First-principles data

- tetragonal scheelite bismuth vanadate: HSEsol conventional cell volume 295.7 Å³, number of atoms in the cell 24
- CaLaZn in I4mm: SevenNet-l3i5 (machine-learned potential) conventional cell volume (6 atoms) 185.2 Å³
- La₂Ag₂SiSn in P3m1: DFT (PBEsol) conventional cell volume 144.4 Å³, number of formula units Z 1
- ScVNO in R3m: PET-OMAD-S (machine-learned potential) conventional cell volume (hexagonal axes, 12 atoms) 116.2 Å³
- YNi4In3O14 in R-3m: r2SCAN+U conventional cell volume (hexagonal axes, 66 atoms) 674.5 Å³
- GaAlIn₂NAs₃ in Pmm2: r2SCAN meta-GGA conventional cell volume 175.9 Å³, number of formula units Z 1
- ZrHf₃O₈ in P2/m: DFT (PBEsol) conventional cell volume 149.2 Å³, number of formula units Z 1
- Sn₃S₄Te₂ in P3m1: r2SCAN+D3(BJ) conventional cell volume (Z = 1) 234.0 Å³
- SrAu₂SnSeS₃ in P1: PET-MAD-S 1.6 (machine-learned potential) conventional cell volume 213.5 Å³, number of atoms in the cell 8, volume per atom 26.68 Å³
- ordered Cd₀.₇₅Hg₀.₂₅S₀.₇₅Se₀.₂₅ in P4/mmm: DFT (PBEsol) conventional cell volume (8 atoms) 164.8 Å³, volume per atom 20.60 Å³
- GeS₂ (germanium disulfide) in P3̄m1: r2SCAN meta-GGA conventional cell volume 62.46 Å³, number of atoms in the cell 3
- cubic zinc sulfide: r2SCAN meta-GGA conventional cell volume (8 atoms) 156.3 Å³, volume per atom 19.54 Å³
- Cr₂SiO₆ in P4₂/mnm: HSE06 hybrid DFT conventional cell volume 157.1 Å³, number of formula units Z 2
- Ga₂AlAs₃ in I4̄m2: r2SCAN meta-GGA conventional cell volume (Z = 2) 273.5 Å³
- SrNbO3 in Pnma: SevenNet-l3i5 (machine-learned potential) (remark: doubtful) conventional cell volume 271.6 Å³, number of atoms in the cell 20, volume per atom 13.58 Å³
- Zr3Fe4In in C2/m: r2SCAN meta-GGA conventional cell volume 245.8 Å³, number of formula units Z 2, volume per atom 15.36 Å³
- ThIrB in P2₁/c: DFT (PBE) conventional cell volume (12 atoms) 220.9 Å³
- CrPbO4 in Cmmm: DFT (PBEsol) conventional cell volume (12 atoms) 140.6 Å³
- Ba₉PdPt₃ in P2₁/m: r2SCAN meta-GGA conventional cell volume (26 atoms) 1168 Å³
- zinc blende beryllium oxide: AFQMC conventional cell volume 55.49 Å³, number of atoms in the cell 8
- CaBi₂Cl₂ in P3̄m1: r2SCAN+rVV10 conventional cell volume (10 atoms) 321.0 Å³
- AgCu₂AuSn₂ in I4mm: PET-OMat-S (machine-learned potential) conventional cell volume (12 atoms) 224.8 Å³, volume per atom 18.73 Å³
- KMnOF3 in Pmmm: r2SCAN+U conventional cell volume 82.26 Å³, number of atoms in the cell 6, volume per atom 13.71 Å³
- Mn₆NiSb₆ in P6̄2m: r2SCAN meta-GGA conventional cell volume 262.9 Å³, number of atoms in the cell 13, volume per atom 20.22 Å³